HfTeSe4 (space group C2/m, no. 12)
functional: r²SCAN+rVV10
gap slope with pressure: -71.4 meV/GPa
calculated gap slope with log volume: 1.83 eV
calculated least direct gap slope with log volume: 1.83 eV
hydrostatic bulk modulus: 25.7 GPa

Nb2Mn3Ni (space group P63/mmc, no. 194), (0001) slab, outermost layer a half-occupied layer of Ni, subsurface Nb
functional: r2SCAN meta-GGA
surface energy: 2.8 J/m²

Ba4H4At3Br (space group I4mm, no. 107)
functional: HSE06+BSE
refractive index at 589 nm with excitons: 2.312

ordered CaSn0.5Ge0.5Te2 (space group Cmmm, no. 65)
functional: r²SCAN+rVV10
volume: 31 Å³ per atom

SRO (space group P63mc, no. 186)
functional: r²SCAN shifted to the HSE06 gap
refractive index at long wavelengths: 2.72
electronic permittivity: 7.43
birefringence at long wavelengths: 1.511
birefringence at 589 nm: 1.528
onset of direct absorption at 1 per μm: 1.91 eV
calculated onset above band gap: 0.61 eV

P213 RuGe(110) grown on Aea2 Si2CN4(100)
functional: r²SCAN+rVV10 with HSE06 band edges
valence offset (film less substrate): 2.23 eV
conduction offset (film less substrate): -2.99 eV

PbCdF6 (space group R-3, no. 148)
functional: r2SCAN meta-GGA
energy above hull: 0.0 meV/atom
cohesive energy: 3.39 eV/atom
density: 5.76 g/cm³
formation energy with spin-orbit coupling: -2.205 eV/atom

calcium selenogallate (space group I422, no. 97)
functional: r²SCAN with spin–orbit coupling
valence spin splitting: 6 meV
conduction spin splitting: 0.00 meV

pyrochlore Er2V2O7, j: 0.1, double counting: following, bands: pbesol, kelvin: 600
functional: PBEsol+DMFT at 600 K with J = 0.1 eV
remark: 4f levels left out
magnetic ions' share of the states at the poorer edge of the gap by DMFT, taken as 0 if there is no gap or a wide band sets it: 85 %

FeCoPdPt (space group I-4m2, no. 119)
functional: r²SCAN with spin–orbit coupling
orbital moments (spins along c, Co): 0.082 μB

Sc4Pt2PdNi (space group R-3m, no. 166)
functional: GGA-PBEsol
volume: 17 Å³ per atom

Zr4Rh7Si6 (space group Im-3m, no. 229)
functional: r2SCAN meta-GGA
shear modulus: 104 GPa
Young's modulus: 267 GPa

As2SSe2 (space group C2/m, no. 12)
functional: rev-vdW-DF2
formation energy: -0.2 eV per atom

Ca2LaNbO6 (space group R3, no. 146), vacancy on the oxygen sublattice, site 9b, x/a = 0.07, y/b = 0.67, z/c = 0.28
functional: HSE06 hybrid DFT
remark: further charges may be stable
transition level above valence band (+2/+1): 3.55 eV
transition level below conduction band (+2/+1): 1.77 eV
transition level above valence band (+1/0): 4.20 eV
transition level below conduction band (+1/0): 1.12 eV

Ba4SnS5 (space group I4, no. 79)
functional: r²SCAN+rVV10
calculated least direct gap: 2.41 eV

Mn4Ir7Ge6 (space group Im-3m, no. 229)
functional: PBEsol+DMFT
remark: not the ground state
largest lasting moment of a d shell in the paramagnet: 3.830 μB
largest instantaneous moment of a d shell: 3.944 μB

NbFeIrPt (space group I-4m2, no. 119)
functional: r2SCAN meta-GGA
bulk modulus: 253 GPa

SrLa12Co6 (space group Im-3, no. 204)
functional: r2SCAN meta-GGA
Curie Weiss temperature: 156 K

Pd6Ga2B (space group Fm-3m, no. 225)
functional: r2SCAN meta-GGA
elastic constant (C11): 224 GPa
elastic constant (C12): 144 GPa
elastic constant (C44): 29.6 GPa

ordered Hf0.25Zr0.75N (space group R-3m, no. 166), (01-18) slab, outermost layer HfZr3N4, subsurface HfZr3N4
functional: r2SCAN meta-GGA
work function: 2.1 eV

Sc3Ni2Si4 (space group Pnma, no. 62), (001) slab, outermost layer Sc, subsurface Si and Si and, on the other side, outermost layer Sc, subsurface Ni
functional: r2SCAN meta-GGA
mean surface energy: 1.99 J/m²
mean tensile surface stress averaged over directions: 0.7 N/m

gold deposited on InAlP2(001)
functional: r2SCAN meta-GGA
interface energy: 0.392 J/m²

ScZr2Al (space group P4/mmm, no. 123)
functional: HSE06 hybrid DFT
density of states within about 0.2 eV of the Fermi level: 0.705 states/eV per atom
mean Fermi velocity: 3.414 10⁵ m/s

Sr2Zn2O2SeS (space group P3m1, no. 156)
functional: r2SCAN meta-GGA
highest polar longitudinal frequency: 611 cm-1